First-principles data

Compound	Symmetry	Method	Result
Ge₃Si₈C	No. 8	DFT-PBEsol	unit cell volume (Z = 2) 474.0 Å³
LiHS	No. 129	DFT-r2SCAN	unit cell volume (6 atoms) 102.7 Å³
BaSiO3	P212121	DFT-r2SCAN	volume of the conventional unit cell (20 atoms) 321.5 Å³; volume per atom 16.07 Å³
Ag₂Se	No. 225	PET-OMAD-S (machine-learned potential)	unit-cell volume (Z = 4) 248.5 Å³